compound & symmetry & system & theory & remark & result \\
\hline
ordered In0.5Ga0.5S0.5Se0.5 & No. 8 & freestanding sheet, 3 layers thick & rev-vdW-DF2 & - & hole mass (harmonic mean over directions) 2.741 m_e \\
rubidium gold iodide Rb3AuI2 & No. 71 & - & SG4 & - & hole mass (harmonic mean over directions) 3.482 m_e \\
niobium gallium fluoride NbGaF6 & No. 149 & - & r2SCAN meta-GGA & doubtful: it relaxed to a cell whose proportions differ from the given one's by over 8% & hole mass (harmonic mean over directions) 1.466 m_e; shear modulus (Hill average) 3.31 GPa; Young's modulus (Hill average) 9.06 GPa; elastic constant C11 12.07 GPa; elastic constant C12 7.80 GPa \\
indium gallium aluminum phosphide In3GaAl3P7 & No. 160 & - & DFT (PBEsol) & - & hole mass (harmonic mean over directions) 0.279 m_e \\
In7AlP8 & F-43m & - & DFT (PBEsol) & - & hole mass (harmonic mean over directions) 0.162 m_e; shear modulus (Hill average) 33.53 GPa; Young's modulus (Hill average) 86.57 GPa; elastic constant C11 98.23 GPa; elastic constant C12 54.47 GPa \\
ordered MgMn2Se2Te0.5S0.5 & No. 8 & - & M06-SX & - & hole mass (harmonic mean over directions) 0.396 m_e; largest spin moment on one atom 4.559 μB \\
Cd2AlPO2 & No. 36 & - & r2SCAN+D3(BJ) & doubtful & hole mass (harmonic mean over directions) 0.990 m_e \\
PbIn2SnO6 & R-3 & at 3 GPa & DFT-LDA & doubtful & hole mass (harmonic mean over directions) 1.549 m_e \\
rhombohedral BaTiO3 & R3m & - & DFT-LDA & doubtful & hole mass (harmonic mean over directions) 1.157 m_e \\
LiScPb2O6 & P-31m & - & r2SCAN meta-GGA & - & hole mass (harmonic mean over directions) 1.349 m_e \\
In2Al3GaAs4P2 & No. 8 & - & DFT (PBEsol) & - & hole mass (harmonic mean over directions) 0.158 m_e; shear modulus (Hill average) 36.38 GPa; Young's modulus (Hill average) 92.88 GPa; highest zone-centre vibration of the computed cell 381.8 cm⁻¹; energy of mixing from InAl2As2P and InGa2As2P in the P3m1 structure -2.480 meV/atom; Poisson's ratio (Hill average) 0.277 \\
InVO4-V & - & (100) biaxial strain, ε = -1% & DFT (PBEsol) & - & hole mass (harmonic mean over directions) 1.140 m_e; energy relative to the unstrained cell 1.857 meV/atom; mean in-plane stress, positive in tension -2.454 GPa \\